Ni3PdSi4 in P21/m, Pd 3d core level, reference: palladium, in space group 225 / r2SCAN meta-GGA / binding energy with respect to EF: 337.81 eV / chemical shift of the core level: 2.73 eV / initial-state contribution to the binding energy shift: 2.01 eV / final-state relaxation component of ΔBE: 0.72 eV
Sc₂RuIn in P4/mmm, No. 123, Sc 2p level, reference: scandium, in space group 194 / r2SCAN meta-GGA / binding energy with respect to EF: 398.55 eV / chemical shift of the core level: 0.25 eV / initial-state contribution to the binding energy shift: -0.17 eV / final-state relaxation component of ΔBE: 0.43 eV
cubic Laves phase TiCo₂, Ti 2p level, reference: titanium, in space group 194 / r2SCAN meta-GGA / binding energy with respect to EF: 454.22 eV / chemical shift of the core level: 0.42 eV / initial-state contribution to the binding energy shift: 0.47 eV / final-state relaxation component of ΔBE: -0.04 eV
CoGaGe in P4/nmm, No. 129, Co 2p level, reference: CoTe2, in space group 164 / r2SCAN meta-GGA / binding energy with respect to EF: 778.15 eV / chemical shift of the core level: 0.09 eV / initial-state contribution to the binding energy shift: 0.19 eV / final-state relaxation component of ΔBE: -0.10 eV
anti-CdI2-type Ti₂O in P3̄m1, No. 164, O 1s level / HSE06 hybrid DFT / binding energy with respect to EF: 531.53 eV
L10 MnIr in P4/mmm, Mn 2p core level, reference: ferromagnetic MnP, in space group 62 / r2SCAN meta-GGA / binding energy with respect to EF: 639.15 eV / chemical shift of the core level: 0.45 eV / initial-state contribution to the binding energy shift: -0.10 eV / final-state relaxation component of ΔBE: 0.55 eV
CoRu₃ in P6̄m2, No. 187, Co 2p level, reference: CoTe2, in space group 164 / r2SCAN meta-GGA / binding energy with respect to EF: 778.29 eV / chemical shift of the core level: 0.23 eV / initial-state contribution to the binding energy shift: 0.86 eV / final-state relaxation component of ΔBE: -0.63 eV
γ-Ti3O5 in C2/c, O 1s core level, reference: IrO2, in space group 136 / r2SCAN meta-GGA / binding energy with respect to EF: 530.53 eV / chemical shift of the core level: 0.53 eV / initial-state contribution to the binding energy shift: -0.01 eV / final-state relaxation component of ΔBE: 0.54 eV
LaMn₂GeP in I4mm, No. 107, Mn 2p level, reference: ferromagnetic MnP, in space group 62 / r2SCAN meta-GGA / binding energy with respect to EF: 638.81 eV / chemical shift of the core level: 0.11 eV / initial-state contribution to the binding energy shift: -0.13 eV / final-state relaxation component of ΔBE: 0.25 eV
Ge₂TeSe in Pm, No. 6, Se 3d level, reference: 2H-NbSe2, in space group 194 / r2SCAN meta-GGA / binding energy with respect to EF: 54.64 eV / chemical shift of the core level: 1.54 eV / initial-state contribution to the binding energy shift: 1.31 eV / final-state relaxation component of ΔBE: 0.23 eV
fcc Fe, Fe 2p level, reference: LaFePO, in space group 129 / r2SCAN meta-GGA / binding energy with respect to EF: 707.26 eV / chemical shift of the core level: 0.46 eV / initial-state contribution to the binding energy shift: 0.37 eV / final-state relaxation component of ΔBE: 0.09 eV
hexagonal Pd₂Si, Pd 3d level, reference: palladium, in space group 225 / r2SCAN meta-GGA / binding energy with respect to EF: 336.77 eV / chemical shift of the core level: 1.69 eV / initial-state contribution to the binding energy shift: 0.96 eV / final-state relaxation component of ΔBE: 0.73 eV
W₂B in I4/mcm, No. 140, B 1s level / HSE06 hybrid DFT / binding energy with respect to EF: 188.47 eV
Co4N in Pm-3m, N 1s core level, reference: TiN, in space group 225 / r2SCAN meta-GGA / binding energy with respect to EF: 397.94 eV / chemical shift of the core level: 0.77 eV / initial-state contribution to the binding energy shift: 0.82 eV / final-state relaxation component of ΔBE: -0.05 eV